We ran r²SCAN on Hf2AlSn (space group P2_1/m) and found that its C_abs/V of a small sphere in water (400–700 nm) is 14 μm²/μm³ and its C_abs/V of a small sphere in water (700–1350 nm) is 5.7 μm²/μm³.
We ran r²SCAN on Zr6RhGe2 (space group P-62m) and found that its C_abs/V of a small sphere in water (400–700 nm) is 15 μm²/μm³ and its C_abs/V of a small sphere in water (700–1350 nm) is 4.9 μm²/μm³.
We ran r²SCAN on Ca2Ga2Sn (space group Cmmm) and found that its C_abs/V of a small sphere in water (400–700 nm) is 20 μm²/μm³ and its C_abs/V of a small sphere in water (700–1350 nm) is 4.2 μm²/μm³.
When Sr2Zn3Ga5 (space group P-4m2) is calculated with r²SCAN, the C_abs/V of a small sphere in water (400–700 nm) is 13 μm²/μm³ and the C_abs/V of a small sphere in water (700–1350 nm) is 6.3 μm²/μm³.
When La3Rh4Sn2 (space group C2/m) is calculated with r²SCAN, the C_abs/V of a small sphere in water (400–700 nm) is 15 μm²/μm³ and the C_abs/V of a small sphere in water (700–1350 nm) is 5.8 μm²/μm³.
When Ca2TiIr4Si3 (space group P-4m2) is calculated with r²SCAN, the C_abs/V of a small sphere in water (400–700 nm) is 13 μm²/μm³ and the C_abs/V of a small sphere in water (700–1350 nm) is 5.2 μm²/μm³.
We ran r²SCAN on TiMnAl2 (space group P4/mmm) and found that its C_abs/V of a small sphere in water (400–700 nm) is 18 μm²/μm³ and its C_abs/V of a small sphere in water (700–1350 nm) is 6.4 μm²/μm³.
We ran r²SCAN on Li4Mg2HgGa (space group P-4m2) and found that its C_abs/V of a small sphere in water (400–700 nm) is 21 μm²/μm³ and its C_abs/V of a small sphere in water (700–1350 nm) is 3.6 μm²/μm³.
When Y2AgO2 (space group I4/mmm) is calculated with r²SCAN, the C_abs/V of a small sphere in water (400–700 nm) is 30 μm²/μm³ and the C_abs/V of a small sphere in water (700–1350 nm) is 15 μm²/μm³.
When Zr6CoSb2 (space group P-62m) is calculated with r²SCAN, the C_abs/V of a small sphere in water (400–700 nm) is 15 μm²/μm³ and the C_abs/V of a small sphere in water (700–1350 nm) is 4.7 μm²/μm³.
We ran r²SCAN on NbCuZn (space group I4mm) and found that its C_abs/V of a small sphere in water (400–700 nm) is 14 μm²/μm³ and its C_abs/V of a small sphere in water (700–1350 nm) is 6.4 μm²/μm³.
When Co5Si (space group Cmmm) is calculated with r²SCAN, the C_abs/V of a small sphere in water (400–700 nm) is 16 μm²/μm³ and the C_abs/V of a small sphere in water (700–1350 nm) is 5.4 μm²/μm³.
We ran r²SCAN on TiWCr (space group I4mm) and found that its C_abs/V of a small sphere in water (400–700 nm) is 9.2 μm²/μm³ and its C_abs/V of a small sphere in water (700–1350 nm) is 4.0 μm²/μm³.
When ZrFe4Pt (space group F-43m) is calculated with r²SCAN, the C_abs/V of a small sphere in water (400–700 nm) is 14 μm²/μm³ and the C_abs/V of a small sphere in water (700–1350 nm) is 3.4 μm²/μm³.
When La2PtGa3 (space group Fmmm) is calculated with r²SCAN, the C_abs/V of a small sphere in water (400–700 nm) is 21 μm²/μm³ and the C_abs/V of a small sphere in water (700–1350 nm) is 7.3 μm²/μm³.
When Hf3ZrAg2 (space group P4mm) is calculated with r²SCAN, the C_abs/V of a small sphere in water (400–700 nm) is 12 μm²/μm³ and the C_abs/V of a small sphere in water (700–1350 nm) is 4.6 μm²/μm³.